{"formula": "Ba2BiS8Sb3", "sg": "Cm", "xc": "rev-vdW-DF2", "volume of the unit cell [Å³]": 771.2, "number of atoms in the cell": 28}
{"formula": "Bi2Ge2Te5", "sg": "Cm", "xc": "PET-OMat-S (machine-learned potential)", "volume of the unit cell (18 atoms) [Å³]": 615.0, "volume per atom [Å³]": 34.17}
{"formula": "HfMg2O6Ti", "sg": "R3m", "xc": "MACE-MPA-0 (machine-learned potential)", "volume of the unit cell (hexagonal axes) [Å³]": 392.7, "number of formula units Z": 3}
{"formula": "ordered CdTe0.75Se0.25", "sg": "P-43m", "xc": "PET-MAD-S 1.6 (machine-learned potential)", "volume of the unit cell [Å³]": 268.8, "number of atoms in the cell": 8}